formula & symmetry & theory & result \\
\hline
HfTaNb$_6$ & Amm2 & r²SCAN & Hf 5d orbital occupancy per atom 2.9; centre of gravity of the occupied Hf 5d states with respect to the Fermi energy -1.70 eV; Ta 5d orbital occupancy per atom 3.9; centre of gravity of the occupied Ta 5d states with respect to the Fermi energy -1.63 eV; Nb 4d orbital occupancy per atom 4.3; centre of gravity of the occupied Nb 4d states with respect to the Fermi energy -1.64 eV \\
Nb6MoPt & I4/mmm & r²SCAN & Nb 4d orbital occupancy per atom 4.2; centre of gravity of the occupied Nb 4d states with respect to the Fermi energy -2.10 eV; Mo 4d orbital occupancy per atom 5.3; centre of gravity of the occupied Mo 4d states with respect to the Fermi energy -2.10 eV; Pt 5d orbital occupancy per atom 8.7; centre of gravity of the occupied Pt 5d states with respect to the Fermi energy -4.50 eV \\
KLuW2O8 & C2/c & r²SCAN & W 5d orbital occupancy per atom 3.1; VBM-referenced center of mass of the occupied W 5d partial DOS -3.84 eV; O 2p orbital occupancy per atom 4.8; VBM-referenced center of mass of the occupied O 2p partial DOS -2.10 eV \\
Hf$_{10}$Ga$_6$N & P$\bar{3}$1m & r²SCAN & N 2p orbital occupancy per atom 4.1; centre of gravity of the occupied N 2p states with respect to the Fermi energy -4.89 eV \\
Ba$_2$ZnFe$_2$F$_{14}$ & Pc & r²SCAN+U & F 2p orbital occupancy per atom 5.6; VBM-referenced center of mass of the occupied F 2p partial DOS -2.45 eV \\
NaLiB$_4$O$_7$ & Fdd2 & r²SCAN & B 2p orbital occupancy per atom 1.1; VBM-referenced center of mass of the occupied B 2p partial DOS -5.04 eV; O 2p orbital occupancy per atom 4.9; VBM-referenced center of mass of the occupied O 2p partial DOS -3.00 eV \\
Hf2FeCoPt2Al2 & P-4m2 & r²SCAN & Pt 5d orbital occupancy per atom 8.8; centre of gravity of the occupied Pt 5d states with respect to the Fermi energy -4.68 eV; Al 3p orbital occupancy per atom 2.5; centre of gravity of the occupied Al 3p states with respect to the Fermi energy -3.81 eV \\
GdY3Au4 & Pm & r²SCAN & Au 5d orbital occupancy per atom 9.5; centre of gravity of the occupied Au 5d states with respect to the Fermi energy -5.21 eV \\
Y$_2$NiAuGa$_4$ & Amm2 & r²SCAN & Y 4d orbital occupancy per atom 2.2; centre of gravity of the occupied Y 4d states with respect to the Fermi energy -2.72 eV; Ni 3d orbital occupancy per atom 8.8; centre of gravity of the occupied Ni 3d states with respect to the Fermi energy -1.88 eV; Au 5d orbital occupancy per atom 9.4; centre of gravity of the occupied Au 5d states with respect to the Fermi energy -5.78 eV \\
Ca$_2$CoPt$_4$Ge$_3$ & P$\bar{4}$m2 & r²SCAN & Ge 4p orbital occupancy per atom 3.1; centre of gravity of the occupied Ge 4p states with respect to the Fermi energy -3.97 eV \\
Y$_2$VIr$_4$Si$_3$ & P$\bar{4}$m2 & r²SCAN & Si 3p orbital occupancy per atom 2.9; centre of gravity of the occupied Si 3p states with respect to the Fermi energy -4.27 eV \\
C$_7$H$_6$ClNO$_4$S & P$\bar{1}$ & r²SCAN+rVV10 & N 2p orbital occupancy per atom 2.0; VBM-referenced center of mass of the occupied N 2p partial DOS -7.40 eV; S 3p orbital occupancy per atom 1.7; VBM-referenced center of mass of the occupied S 3p partial DOS -6.20 eV; Cl 3p orbital occupancy per atom 5.0; VBM-referenced center of mass of the occupied Cl 3p partial DOS -2.45 eV \\
K$_3$Nb$_3$Si$_2$O$_{13}$ & P$\bar{6}$2c & r²SCAN & O 2p orbital occupancy per atom 5.0; VBM-referenced center of mass of the occupied O 2p partial DOS -2.46 eV \\
CrF3·2H2O & P21/c & r²SCAN+U+rVV10 & Cr 3d orbital occupancy per atom 3.9; VBM-referenced center of mass of the occupied Cr 3d partial DOS -1.95 eV; O 2p orbital occupancy per atom 5.0; VBM-referenced center of mass of the occupied O 2p partial DOS -4.40 eV; H 1s orbital occupancy per atom 0.3; VBM-referenced center of mass of the occupied H 1s partial DOS -7.25 eV \\
K$_3$AgCo$_2$Cl$_8$ & P$\bar{3}$m1 & r²SCAN+U+rVV10 & K 3p orbital occupancy per atom 6.0; VBM-referenced center of mass of the occupied K 3p partial DOS -12.67 eV; Ag 4d orbital occupancy per atom 9.9; VBM-referenced center of mass of the occupied Ag 4d partial DOS -1.87 eV; Co 3d orbital occupancy per atom 7.2; VBM-referenced center of mass of the occupied Co 3d partial DOS -3.24 eV \\
BaBiNbO6 & P-31c & r²SCAN & Nb 4d orbital occupancy per atom 2.5; VBM-referenced center of mass of the occupied Nb 4d partial DOS -2.96 eV; O 2p orbital occupancy per atom 5.0; VBM-referenced center of mass of the occupied O 2p partial DOS -1.55 eV \\
SrPb$_2$IrO$_6$ & P2$_1$/c & r²SCAN & Pb 6s orbital occupancy per atom 1.8; centre of gravity of the occupied Pb 6s states with respect to the Fermi energy -6.65 eV; Pb 6p orbital occupancy per atom 1.0; centre of gravity of the occupied Pb 6p states with respect to the Fermi energy -3.59 eV; Ir 5d orbital occupancy per atom 6.1; centre of gravity of the occupied Ir 5d states with respect to the Fermi energy -4.98 eV \\
TiSnS$_2$ & R$\bar{3}$m & r²SCAN & Ti 3d orbital occupancy per atom 2.8; centre of gravity of the occupied Ti 3d states with respect to the Fermi energy -3.33 eV; Sn 5s orbital occupancy per atom 1.7; centre of gravity of the occupied Sn 5s states with respect to the Fermi energy -6.54 eV; Sn 5p orbital occupancy per atom 2.0; S 3p orbital occupancy per atom 4.6 \\
La$_6$PtSb$_2$ & P$\bar{6}$2m & r²SCAN+rVV10 & La 5d orbital occupancy per atom 2.2; centre of gravity of the occupied La 5d states with respect to the Fermi energy -1.64 eV; La 4f orbital occupancy per atom 0.1; centre of gravity of the occupied La 4f states with respect to the Fermi energy -1.44 eV; Pt 5d orbital occupancy per atom 8.8; centre of gravity of the occupied Pt 5d states with respect to the Fermi energy -3.56 eV \\
zero-dimensional perovskite Cs$_4$PbBr$_6$ & R$\bar{3}$c & r²SCAN+rVV10 & Cs 5p orbital occupancy per atom 6.0; VBM-referenced center of mass of the occupied Cs 5p partial DOS -6.95 eV; Pb 6s orbital occupancy per atom 1.9; VBM-referenced center of mass of the occupied Pb 6s partial DOS -6.20 eV; Pb 6p orbital occupancy per atom 1.4; Br 4p orbital occupancy per atom 5.7 \\
Yb$_2$(C$_2$O$_4$)(HPO$_3$)$_2$·4H$_2$O & P$\bar{1}$ & r²SCAN & C 2p orbital occupancy per atom 1.9; VBM-referenced center of mass of the occupied C 2p partial DOS -6.31 eV; P 3p orbital occupancy per atom 1.5; VBM-referenced center of mass of the occupied P 3p partial DOS -5.14 eV; O 2p orbital occupancy per atom 4.9; VBM-referenced center of mass of the occupied O 2p partial DOS -2.99 eV \\
La$_7$Y$_5$Nb$_4$O$_{28}$ & Pm & r²SCAN & La 5d orbital occupancy per atom 1.1; VBM-referenced center of mass of the occupied La 5d partial DOS -2.19 eV; La 4f orbital occupancy per atom 0.2; VBM-referenced center of mass of the occupied La 4f partial DOS -1.11 eV; Y 4d orbital occupancy per atom 1.1; VBM-referenced center of mass of the occupied Y 4d partial DOS -2.25 eV \\
Pd2Pt5Sn & Pbam & r²SCAN & Sn 5p orbital occupancy per atom 2.5; centre of gravity of the occupied Sn 5p states with respect to the Fermi energy -4.95 eV \\
VCo$_3$Pt$_{12}$ & P4/mmm & r²SCAN & V 3d orbital occupancy per atom 3.7; centre of gravity of the occupied V 3d states with respect to the Fermi energy -2.29 eV; Co 3d orbital occupancy per atom 7.5; centre of gravity of the occupied Co 3d states with respect to the Fermi energy -2.81 eV; Pt 5d orbital occupancy per atom 9.0; centre of gravity of the occupied Pt 5d states with respect to the Fermi energy -3.69 eV \\